Q: What does SCAN+rVV10 give for TiWMn [I4mm]?
A: The unit cell volume (Z = 2) is 83.22 Å³.